orthorhombic Cd(BrO₃)₂·2H₂O in P2₁2₁2₁ | r2SCAN+rVV10 | mean Bader charge on cadmium atoms: 1.45 e | mean Bader charge on hydrogen atoms: 0.63 e | mean Bader charge on bromine atoms: 2.14 e | mean Bader charge on oxygen atoms: -1.03 e
hexagonal ScAuSi in P6₃mc | DFT (r2SCAN) | mean Bader charge on scandium atoms: 1.63 e | mean Bader charge on gold atoms: -1.47 e | mean Bader charge on silicon atoms: -0.16 e